r2SCAN run on CaPdAu4 in F-43m finished: energy above the convex hull = 51 meV atom⁻¹, E_coh per atom = 3.75 eV per atom, D(E_F) = 0.23 per eV per atom, bare Sommerfeld coefficient = 3.24 mJ/(mol K²), density = 13.39 g/cm³, ΔH_f (incl. SOC) = -0.448 eV per atom
r2SCAN run on Ba2Nb2O7 in Cmc21 finished: phonon entropy at 50 K = 26 J/(mol K), phonon entropy at 100 K = 78 J/(mol K), phonon entropy at 200 K = 177 J/(mol K), phonon entropy at 298 K = 257 J/(mol K), phonon entropy at 600 K = 426 J/(mol K), phonon entropy at 1000 K = 560 J/(mol K)
a learned potential, quasi-harmonic to first order, at constant pressure, without any electrons' part, on a structure that the potential relaxed and DFT didn't run on Fe13Ge2 in C2/m, #12 finished: constant-pressure heat capacity at 300 K from a machine-learning potential = 346 J/(mol K)
r2SCAN run on BaSr2LaIr in P4/mmm, #123 finished: energy above the convex hull = 87 meV atom⁻¹, E_coh per atom = 3.58 eV per atom, D(E_F) = 0.74 per eV per atom, bare Sommerfeld coefficient = 8.70 mJ/(mol K²), density = 5.04 g/cm³, ΔH_f (incl. SOC) = -0.222 eV per atom
r2SCAN run on K3Lu(PO4)2 in P21/m, #11 finished: phonon entropy at 50 K = 28 J/(mol K), phonon entropy at 100 K = 97 J/(mol K), phonon entropy at 200 K = 218 J/(mol K), phonon entropy at 298 K = 311 J/(mol K), phonon entropy at 600 K = 510 J/(mol K), phonon entropy at 1000 K = 675 J/(mol K)
PBEsol+DMFT run on Pd2AgSn in Fm-3m, #225 finished: electronic specific heat coefficient = 3.264 mJ/(mol K²)
r2SCAN run on Y2Mg3Ag2 in C2/m, #12 finished: energy above the convex hull = 11 meV atom⁻¹, E_coh per atom = 2.97 eV per atom, D(E_F) = 0.63 per eV per atom, bare Sommerfeld coefficient = 10.43 mJ/(mol K²), density = 4.75 g/cm³
r2SCAN run on YNbGa in P4/nmm, #129 finished: energy above the convex hull = 33 meV atom⁻¹, E_coh per atom = 4.94 eV per atom, D(E_F) = 0.41 per eV per atom, bare Sommerfeld coefficient = 2.88 mJ/(mol K²), density = 6.37 g/cm³
r2SCAN run on PuAl4 in Imma, #74 finished: energy above the convex hull = 2 meV atom⁻¹, E_coh per atom = 3.84 eV per atom, D(E_F) = 0.67 per eV per atom, bare Sommerfeld coefficient = 7.85 mJ/(mol K²), density = 6.22 g/cm³, ΔH_f (incl. SOC) = -0.326 eV per atom [lab value: density 6.117 g/cm³ (X-ray density), formation enthalpy -181 kJ/mol]
PET-OMAD-S (machine-learned potential) run on RuPt in P4/nmm, #129 finished: lowest q = 0 optical phonon frequency ν_opt (minus sign if imaginary) = 92.88 cm-1, average linear thermal expansion coefficient at 300 K = 7.514 ppm/°C, mean Gruneisen parameter ⟨γ⟩ (300 K) = 2.321, C_p at 300 K = 48.18 J/(mol K), S at 298.15 K = 67.76 J/(mol K)
r2SCAN run on Sc3Ga2Al in P4/mmm, #123 finished: energy above the convex hull = 55 meV atom⁻¹, E_coh per atom = 4.13 eV per atom, D(E_F) = 0.41 per eV per atom, bare Sommerfeld coefficient = 5.76 mJ/(mol K²), density = 4.43 g/cm³
r2SCAN run on Ta5Fe3 in P63/mcm, #193 finished: energy above the convex hull = 165 meV atom⁻¹, E_coh per atom = 6.63 eV per atom, D(E_F) = 0.90 per eV per atom, bare Sommerfeld coefficient = 16.96 mJ/(mol K²), density = 14.42 g/cm³, ΔH_f (incl. SOC) = 0.079 eV per atom
r2SCAN run on Mg6Ag10Zn in P-31m finished: energy above the convex hull = 88 meV atom⁻¹, E_coh per atom = 2.46 eV per atom, D(E_F) = 0.31 per eV per atom, bare Sommerfeld coefficient = 12.6 mJ/(mol K²), density = 6.97 g/cm³
r²SCAN+rVV10 run on Ag3Te2Cl2 in C2/m finished: energy above the convex hull = 36 meV atom⁻¹, E_coh per atom = 2.82 eV per atom, D(E_F) = 0.31 per eV per atom, bare Sommerfeld coefficient = 5.11 mJ/(mol K²), density = 6.24 g/cm³, ΔH_f (incl. SOC) = -0.367 eV per atom
r2SCAN run on Zr2Pd8Si in Immm, #71 finished: energy above the convex hull = 89 meV atom⁻¹, E_coh per atom = 5.16 eV per atom, D(E_F) = 0.32 per eV per atom, bare Sommerfeld coefficient = 8.4 mJ/(mol K²), density = 10.02 g/cm³
r2SCAN run on SrYS2 in R-3m, #166 finished: energy above the convex hull = 29 meV atom⁻¹, E_coh per atom = 5.29 eV per atom, D(E_F) = 0.35 per eV per atom, bare Sommerfeld coefficient = 3.32 mJ/(mol K²), density = 4.20 g/cm³
r2SCAN run on Co3Pt in Pmmm, #47 finished: energy above the convex hull = 62 meV atom⁻¹, E_coh per atom = 5.02 eV per atom, D(E_F) = 0.73 per eV per atom, bare Sommerfeld coefficient = 6.84 mJ/(mol K²), density = 12.73 g/cm³, ΔH_f (incl. SOC) = -0.050 eV per atom
r2SCAN run on FeNi2Ir in I-4m2 finished: energy above the convex hull = 45 meV atom⁻¹, E_coh per atom = 5.35 eV per atom, D(E_F) = 0.78 per eV per atom, bare Sommerfeld coefficient = 7.40 mJ/(mol K²), density = 12.72 g/cm³, ΔH_f (incl. SOC) = -0.082 eV per atom
r2SCAN run on Nb8Ni in I4/mmm, #139 finished: energy above the convex hull = 38 meV atom⁻¹, E_coh per atom = 6.25 eV per atom, D(E_F) = 0.89 per eV per atom, bare Sommerfeld coefficient = 18.90 mJ/(mol K²), density = 8.60 g/cm³
r²SCAN+rVV10 run on tetragonal CsAgCl2 finished: constant-volume heat capacity at 50 K = 58.4 J/(mol K), constant-volume heat capacity at 100 K = 82.0 J/(mol K), constant-volume heat capacity at 200 K = 94.4 J/(mol K), constant-volume heat capacity at 298 K = 97.2 J/(mol K), constant-volume heat capacity at 600 K = 99.2 J/(mol K), constant-volume heat capacity at 1000 K = 99.6 J/(mol K)
r2SCAN run on LaMg4Zn in P-62m, #189 finished: energy above the convex hull = 2 meV atom⁻¹, E_coh per atom = 2.22 eV per atom, D(E_F) = 0.38 per eV per atom, bare Sommerfeld coefficient = 5.40 mJ/(mol K²), density = 3.49 g/cm³
PBEsol+DMFT at 600 K with a fixed double counting run on V2Sn in I4/mmm, #139 finished: magnetic-ion contribution to the states at the poorer edge of the DMFT gap (0 if there is no gap or a wide band sets it) = 0.00 %, electronic heat capacity coefficient by DMFT = 6.9 mJ/(mol K²)
r²SCAN+rVV10 run on SrSnOTe in Pnma, #62 finished: constant-volume heat capacity at 50 K = 41.2 J/(mol K), constant-volume heat capacity at 100 K = 66.8 J/(mol K), constant-volume heat capacity at 200 K = 85.2 J/(mol K), constant-volume heat capacity at 298 K = 92.0 J/(mol K), constant-volume heat capacity at 600 K = 97.6 J/(mol K), constant-volume heat capacity at 1000 K = 98.8 J/(mol K)
PBEsol+DMFT run on Hf2SnVSe8 in P3m1 finished: electronic specific heat coefficient = 51.36 mJ/(mol K²)